{"compound": "FeRu2 intermetallic", "space_group": "P2_1/m", "method": "PBEsol+DMFT", "largest long-lived d-shell local moment in the paramagnetic state [Bohr magnetons]": 0.996, "max. d-shell μ_inst [Bohr magnetons]": 2.097, "mass enhancement factor": 1.834}